First-principles data

Crystal, Symmetry, Method, Volume of the conventional unit cell (10 atoms) [Å³]
GeTa4C4Sn, P3m1, DFT (PBEsol), 156.4